CdHgGeS4 (I-4) was studied in HSE06+D3, where its conventional cell volume (Z = 2) equals 316.5 Å³.